Calculations on BaGa2GeO6 (No. 148) with r2SCAN (remark: doubtful) yield an orientationally averaged effective hole mass (harmonic average) of 1.838 m0.
Calculations on a Co2Pt3Ni4(100) slab (No. 12) (10.4 Å film) with r2SCAN+rVV10 yield an electronic density of states near the Fermi level (within about 0.2 eV) of 0.828 states/eV per atom, an electron spin polarization in an energy window around E_F of -67.20 % and a largest on-site spin moment of 2.231 μB.
Calculations on Ba2Au3Zn4Ga (No. 115) with r2SCAN yield a Ga 4s orbital occupancy per atom of 1.7, a gallium 4s band centre (filled states only, Fermi level at zero) of -5.93 eV, a Ga 4p orbital occupancy per atom of 3.1 and a gallium 4p band centre (filled states only, Fermi level at zero) of -2.42 eV.
With r2SCAN, we obtain for SrCa4Mg2 (No. 65) a real part of the dielectric function at 633 nm of -8.4 and an imaginary part of the dielectric function at 633 nm of 3.8.
Calculations on a random alloy of Mo0.857W0.143Se2 (R3m) with r2SCAN+rVV10 yield a mean Mo–Se NN distance of 2.53 Å and a mean W–Se NN distance of 2.53 Å.
With r2SCAN+rVV10, we obtain for Hg3CdSe4 (I-42m) a V/N of 28.9 Å³ per atom.
With PBEsol+D3(BJ), we obtain for CdBi2S4 (No. 166) (-0.75% uniaxial strain along [1-100]) a theoretical bandgap of 0.53 eV.
With r2SCAN+SOC, we obtain for Ca2Pd2Si (No. 71) a V/N of 20.7 Å³ per atom.
With r2SCAN, we obtain for AgIn3 (No. 123) a V/N of 23.2 Å³ per atom.
Calculations on NaAgLiRhH6 (F-43m) with LDA yield an ε(0) of 13.1.
Calculations on CuGa15Si16O48 (No. 8) with r2SCAN yield a magnetization M of 0.03 μB/atom.
With PBEsol, we obtain for a Sc5Ru4In(110) slab (No. 123) (6.8 Å film) an electronic density of states near the Fermi level (within about 0.2 eV) of 0.985 states/eV per atom.
With r2SCAN, we obtain for LaPd2H3 (No. 9) an electron effective mass of 0.67 m0.
Calculations on electron carriers in CsRb2PdF5 (No. 127) with r2SCAN with spin–orbit coupling (remark: The electrons are so heavy that they may hop rather than move in bands, which the calculation assumes) yield a thermoelectric power (TEP) at room temperature with doping of 1e+18 per cubic centimetre of -798 uV/K, a thermoelectric power (TEP) at room temperature with doping of 1e+19 per cubic centimetre of -600 uV/K, a thermoelectric power (TEP) at room temperature with doping of 1e+20 per cubic centimetre of -401 uV/K and a thermoelectric power (TEP) at room temperature with doping of 1e+21 per cubic centimetre of -195 uV/K.
With r2SCAN, we obtain for MgSb2H2F14 (No. 62) an energy above the convex hull of 4 meV/atom, a crystal binding energy relative to isolated atoms of 3.77 eV/atom, a mass per unit volume of 3.33 g/cm³ and a DFT+SOC formation energy of -2.515 eV/atom.
With r2SCAN, we obtain for the (0001) surface of Sr2CuZnO2Se2 (P3m1) (ending in Cu over Se) a work function of 5.56 eV.
With r2SCAN+rVV10 with HSE06 band edges, we obtain for the WSSe/molybdenum diselenide vdW heterojunction (remark: this method failed a lab check: barrier for holes) a band offset VBM(bottom layer) − VBM(top layer) of -0.383 eV.
Calculations on NaAg3HfTe4 (No. 215) with PBEsol yield an orientationally averaged effective hole mass (harmonic average) of 0.458 m0.
With ωB97X, we obtain for ordered Sr0.5Ca0.5F2 (No. 65) a theoretical bandgap of 13.30 eV.
Calculations on C16H14CaN2O4 (No. 15) with r2SCAN+rVV10 yield a C44 of 12.4 GPa, a C55 of 4.5 GPa, a C66 of 3.2 GPa, a C15 of -5.1 GPa, a C25 of -0.7 GPa and a C35 of 4.6 GPa.
Calculations on C9H18N4O2 (No. 2) with r2SCAN+rVV10 yield a hole mass 17° off the bc-plane normal of 8.4 m0 and a m_h* (16° from b) of 27 m0.
Calculations on NiBe3P2 (No. 224) with r2SCAN yield a mass per unit volume of 3.59 g/cm³, an energy above the lowest-energy combination of other phases of 181 meV/atom, a crystal binding energy relative to isolated atoms of 4.01 eV/atom and a DOS(E_F) of 0.01 per eV per atom.
With LDA, we obtain for RbO4Cl (No. 137) an electron effective mass of 0.57 m0.
Calculations on interstitial O in ordered Mg0.125Zn0.875O (No. 8) with r2SCAN with HSE06 band edges (remark: further charges may be stable) yield a ZPL energy for electron capture by the +1 charge state of 2.02 eV, a lattice reorganization energy λ (e⁻ capture, initial q = +1) of 0.62 eV, an avg. phonon energy (e⁻ capture at q = +1) of 94 meV, a lower bound on the Huang–Rhys factor S for electron capture in charge state +1 of 6.6, a classical nonradiative multiphonon (NMP) barrier for electron capture in charge state +1 of 0.79 eV and a vertical emission energy for radiative electron capture by the +1 state of 1.40 eV.